{"formula": "AsBrCl2", "sg": "P1, #1", "xc": "HISS", "calculated Eg [eV]": 3.52}
{"formula": "As2BaRh3", "sg": "C2/m, #12", "xc": "r²SCAN", "bulk modulus K [GPa]": 90}
{"formula": "Mn3O8V2", "sg": "Cmce, #64", "xc": "r²SCAN", "magnetic moment [μB per atom]": 0.00}
{"formula": "C15 W2Zr", "case": "(311)-oriented surface", "xc": "r²SCAN", "work function Φ [eV]": 3.93}
{"formula": "F5Li2V", "sg": "C2/c, #15", "xc": "r2SCAN+U", "calculated Eg (direct) [eV]": 1.96}
{"formula": "AuCs2OZn", "sg": "P21/m, #11", "xc": "r2SCAN+rVV10", "per-atom electron population of the occupied O(2p) states": 5.4, "DOS-weighted average of E − EF over occupied O 2p states [eV]": -2.66}
{"formula": "NbO12P3Ti", "sg": "R3c, #161", "xc": "r²SCAN", "bulk modulus K [GPa]": 98}
{"formula": "InNSZn", "sg": "Pca21, #29", "case": "carriers: electrons", "xc": "HSE06", "HSE06 conduction-band effective mass in the light-mass direction [mₑ]": 0.14, "maximum eigenvalue of the electron effective mass tensor at the HSE06 level [mₑ]": 0.17, "assured electron density-of-states effective mass (HSE06) [mₑ]": 0.15, "HSE06 conduction-band complexity factor": 0.9, "assured Fermi surface complexity factor for electrons from HSE06": 0.9, "smallest HSE06 direct gap between the first and second conduction bands near the band edge [eV]": 2.26}
{"formula": "YRh2NiB", "sg": "P4/mmm", "case": "-2% uniaxial strain along [100]", "xc": "HSE06", "lowest zone-center optical phonon frequency (negative if imaginary) [cm^-1]": 105.8}
{"formula": "Ca3Pt2In2", "sg": "Pbcm", "xc": "r²SCAN", "DOS(EF) (with SOC) [per eV per atom]": 0.34}
{"formula": "Co5SbTe2", "sg": "I4/mmm", "xc": "rVV10", "single-crystal elastic constant C33 [GPa]": 57.79, "single-crystal elastic constant C44 [GPa]": 18.60, "Poisson's ratio from the Hill-averaged bulk and shear moduli": 0.249}
{"formula": "Cu4InMn", "sg": "F-43m, #216", "case": "+2% strain applied along the [110] axis", "xc": "r²SCAN", "lowest zone-center optical phonon frequency (negative if imaginary) [cm^-1]": 84.05}